First-principles data

Q: What does r2SCAN give for Ca8Rh2Ag (No. 8)?
A: The E_hull is 57 meV per atom, the E_coh is 2.99 eV per atom, the N(EF) is 0.55 per eV per atom, the γ_bare is 14.3 mJ/(mol K²) and the density ρ is 3.16 g/cm³.